* triclinic Sc$_{4}$Hf$_{3}$O$_{12}$ (space group P$\bar{1}$): r2SCAN meta-GGA energy of formation -3.81 eV per atom
* monoclinic KPb(CO$_{3}$)$_{2}$ (space group C2/c): r2SCAN meta-GGA unscreened plasma energy of free electrons 2.37 eV, least unscreened plasma energy over polarisations 0.15 eV, lowest plasmon 1.80 eV, interband onset 0.93 eV, width of clear window above plasmon 0.40 eV, sunlight absorbed by an opaque piece 73 %
* tetragonal AgGaGeSe$_{4}$ (110) (space group I$\bar{4}$), terminated by Se over Ge, from the bulk band edges: r2SCAN+rVV10 surface ionization energy 6.06 eV
* monoclinic bismuth iron molybdate (Bi$_{3}$FeMo$_{2}$O$_{12}$) (space group C2/c): r2SCAN+U shifted to the HSE06 gap refractive index at 589 nm (along b) 2.33, refractive index at 589 nm (at 29° from a) 2.43, refractive index at 589 nm (at 46° from c) 2.46
* NbWMn4 (space group F-43m): r2SCAN meta-GGA field gradient Vzz (Nb) -1.15 ×10²¹ V/m², field gradient's asymmetry (Nb) 0.29, quadrupole coupling size (Nb) 8.90 MHz, highest NQR line (Nb) 1.47 MHz, field gradient Vzz (W) 5.04 ×10²¹ V/m², field gradient's asymmetry (W) 0.33
* orthorhombic Mn$_{5}$Rh (space group Cmmm): r2SCAN meta-GGA electrons per atom (filled shells, Mn 3d) 5.6, band centre from the Fermi level (filled shells, Mn 3d) -3.48 eV, electrons per atom (filled shells, Rh 4d) 8.5, band centre from the Fermi level (filled shells, Rh 4d) -3.03 eV
* K3PuSi2O7 (space group Cmcm): HSE06 hybrid DFT computed band gap 2.82 eV
* monoclinic Ba$_{2}$CuMgFe$_{2}$F$_{14}$ (space group C2/c): r2SCAN+U mean Bader charge (Ba) 1.76 e, mean Bader charge (Cu) 1.45 e, mean Bader charge (Mg) 1.82 e, mean Bader charge (Fe) 2.13 e, mean Bader charge (F) -0.79 e
* ScCu on Ge(110): r2SCAN meta-GGA interface energy -1.27 J/m²
* chalcopyrite CuGaTe2 (space group I-42d), temperature: 600, carriers: electrons, doping: 19: r2SCAN's bands with HSE06's correction to the gap (with spin-orbit coupling) computed band gap with spin-orbit coupling 1.15 eV [measured: CuGaTe2 (chalcopyrite, I-42d): band gap 1.18 eV]
* monoclinic Lu$_{2}$Ti$_{4}$O$_{11}$ (space group C2/c): r2SCAN meta-GGA distance to the next valence band 0.00 eV
* cubic PrNi$_{4}$Cd (100) (space group F$\bar{4}$3m), terminated by half a plane of Cd over 2 Ni: r2SCAN meta-GGA outer atoms move out from slab middle (Cd) -0.12 Å
* monoclinic NaSn(CO$_{3}$)(PO$_{4}$) (space group P2$_{1}$/m): r2SCAN shifted to the HSE06 gap refractive index at long wavelengths 1.58, electronic permittivity 2.48, refractive index at 589 nm 1.59, birefringence at long wavelengths 0.106, birefringence at 589 nm 0.110, Abbe number 62
* tetragonal antimony oxybromide (SbOBr) (space group P4/nmm), biaxial ε$_{∥}$ = +3%, (001) plane: r2SCAN+D3(BJ) volume 20.2 Å³ per atom
* cubic Nb(110) on trigonal Te(10$\bar{1}$0): r2SCAN+rVV10 (remark: this method failed a lab check: work of separation) work of separation 2.93 J/m²
* tetragonal PbAl$_{2}$S$_{4}$ (space group I422): a fit to the RPA's screening (on r2SCAN's bands) inverse range of the screening 1.20 Å⁻¹
* IBr3 (space group P-1), at 3 GPa: r2SCAN+D3(BJ)-ATM volume 30.0 Å³ per atom
* orthorhombic NbPt$_{4}$ (space group Imma): r2SCAN meta-GGA electrons per atom (filled shells, Nb 4d) 4.0, band centre from the Fermi level (filled shells, Nb 4d) -3.86 eV, electrons per atom (filled shells, Pt 5d) 8.9, band centre from the Fermi level (filled shells, Pt 5d) -3.90 eV
* triclinic BiHP$_{4}$O$_{12}$ (space group P$\bar{1}$): r2SCAN meta-GGA nearest neighbours (H–O) 0.99 Å, nearest neighbours (P–O) 1.47 Å, nearest neighbours (Bi–O) 2.32 Å
* BaCuF4 (space group Cmc21): r2SCAN and HSE06 elastic constant (C44) 17.1 GPa, elastic constant (C55) 33.7 GPa, elastic constant (C66) 21.7 GPa
* glassy Hf$_{18.18}$Si$_{18.18}$N$_{18.18}$O$_{45.45}$, substitutional Ni on the Si site, ⟨…⟩ over sites: HSE06 hybrid DFT (remark: this method failed its lab check in oxides; a learned potential made the glass) transition level above valence band (-2/-3) 3.84 eV, transition level below conduction band (-2/-3) 0.55 eV
* orthorhombic NiSn$_{4}$ (space group Ccce): r2SCAN meta-GGA mean Bader basin volume (Ni) 15.1 Å³, mean Bader basin volume (Sn) 24.8 Å³
* orthorhombic Na$_{4}$Au$_{2}$PBi (space group Amm2): HSE06 hybrid DFT computed band gap 0.71 eV
* Er$_{3}$Si$_{5}$(0001)/Si(111) interface with B substituted for Si, 1.3×10¹⁴ atoms/cm²: r2SCAN meta-GGA (remark: another sort of site lies lower; an idealized interface; this method failed its lab check) electron barrier 0.63 eV, hole barrier 0.15 eV
* monoclinic K$_{2}$Cd$_{3}$F$_{8}$ (space group C2/m): r2SCAN meta-GGA hole mass (along c) 3.5 m_e, hole mass (along b) 8.5 m_e
* Sn3Se2S (space group Immm): r2SCAN+rVV10 (remark: metallic, and in good metals electrons carry most of the heat) bulk over shear modulus 1.78, longitudinal sound speed 4.15 km/s, transverse sound speed 2.35 km/s, mean sound speed 2.61 km/s, Debye temperature 263 K, minimum lattice thermal conductivity 0.56 W/(m K)
* BaSn0.25Ti0.75O3/AgNbO3 on GdScO3(001): a dielectric-dependent hybrid with spin–orbit coupling (remark: this method failed a lab check: barrier for electrons) electron barrier from the first layer into the second -0.565 eV
* triclinic NaP$_{15}$ (space group P$\bar{1}$): r2SCAN with spin–orbit coupling undoped Seebeck coefficient (900 K) -428 μV/K
* monoclinic Zr$_{4}$FeCoAs$_{2}$ (space group Pm): r2SCAN meta-GGA largest spin moment within a sphere 2.17 μB
* monoclinic RhAg$_{2}$Ga$_{8}$ (space group C2/m): r2SCAN meta-GGA electrons per atom (filled shells, Ga 4p) 2.0, band centre from the Fermi level (filled shells, Ga 4p) -4.06 eV
* orthorhombic Ba$_{2}$GeS$_{4}$ (001) (space group Pnma), terminated by Ba over 2 S: r2SCAN+rVV10 surface energy 0.36 J/m²
* tetragonal BaCaSn (space group P4/nmm), absolute temperature 600 K: r2SCAN meta-GGA frequency below which heat is carried in 100 nm grains (50%) 56 cm-1, frequency below which heat is carried in 100 nm grains (90%) 170 cm-1